{"formula": "LiMnPd3O5", "sg": "F222", "xc": "r²SCAN+U", "unit cell volume (160 atoms) [Å³]": 1883}
{"formula": "RbLuO2 (rubidium lutetium oxide)", "sg": "P6_3/mmc, hexagonal", "xc": "GGA-PBE", "unit-cell volume (Z = 2) [Å³]": 133.4}
{"formula": "intermetallic Ti2WIn", "sg": "P4/mmm, tetragonal", "xc": "HSE06 hybrid DFT", "cell volume [Å³]": 69.15, "number of atoms in the cell": 4}
{"formula": "Ba3ThSe7", "sg": "Imm2", "xc": "rVV10", "unit cell volume [Å³]": 715.4, "number of atoms in the cell": 22}
{"formula": "FrPt2Te3 (francium platinum telluride)", "sg": "R-3m, rhombohedral", "xc": "r²SCAN+rVV10", "cell volume V (hexagonal axes, Z = 6) [Å³]": 1196, "volume per atom [Å³]": 33.23}
{"formula": "bismuth orthoniobate (BiNbO4)", "sg": "Cmmm, orthorhombic", "xc": "vdW-DF-cx", "volume of the unit cell [Å³]": 172.4, "number of atoms in the cell": 12, "volume per atom [Å³]": 14.36}
{"formula": "intermetallic Ce2Ni2In", "sg": "P4/mbm, tetragonal", "xc": "SevenNet-0 (machine-learned potential)", "unit cell volume (10 atoms) [Å³]": 205.2}
{"formula": "intermetallic Mn2RhGa", "sg": "Pmmn, orthorhombic", "xc": "r2SCAN meta-GGA", "unit cell volume (8 atoms) [Å³]": 113.4, "volume per atom [Å³]": 14.17}